Simulation summary

| Formula | Space group | Case | Method | δ(Gd) relative to the SmPd3 source [mm/s] | Gd quadrupole coupling constant [mm/s] | Gadolinium electric field gradient (V_zz) [×10²¹ V/m²] | Asymmetry parameter η of the Gd EFG tensor |
|---|---|---|---|---|---|---|---|
| Na3GdP2O8 | P-1, No. 2 | 155Gd Mössbauer parameters | DFT (r2SCAN) | 0.58 | -4.67 | -10.6 | 0.88 |
| KGdSe4 | P4/nbm | 155Gd Mössbauer spectrum | r²SCAN+rVV10 | 0.58 | 1.25 | 2.85 | 0.00 |